We ran DFT (PBEsol) on ZrTi2AlB in P4/mmm and found that its unit-cell volume (5 atoms) is 82.56 Å³ and its volume per atom is 16.51 Å³.

We ran r2SCAN meta-GGA on Tl2CuScCl6 in Fm-3m and found that its volume of the conventional unit cell (40 atoms) is 992.0 Å³.

When NbSTe in F-43m is calculated with mBEEF, the cell volume V (48 atoms) is 1206 Å³.

When ZrLiCsCl6 in P-31c is calculated with r2SCAN+rVV10, the conventional cell volume (Z = 2) is 567.4 Å³ and the volume per atom is 31.52 Å³.